| Compound | Symmetry | Theory | Result |
|---|---|---|---|
| NbRhPdPt | I-4m2 | r²SCAN | calculated bandgap energy 0.00 eV |
| UCuC2 | P4/nmm | MACE-MPA-0 (machine-learned potential) | heat of formation 0.03 eV atom⁻¹ |